DFT results

formula & symmetry & theory & second-order elastic constant C11 [GPa] & second-order elastic constant C12 [GPa] & second-order elastic constant C13 [GPa] & second-order elastic constant C33 [GPa] & second-order elastic constant C44 [GPa] & second-order elastic constant C66 [GPa] \\
\hline
TiNi9Sn2 & P4/mmm & r2SCAN meta-GGA & 275 & 157 & 155 & 273 & 118 & 118 \\
Zr3NbAl12 & P4mm & r2SCAN meta-GGA & 227 & 74.0 & 53.4 & 224 & 94.0 & 112 \\